Computed values

[r2SCAN] PdCu5Al2 (space group No. 55): volume per atom = 13 A^3/atom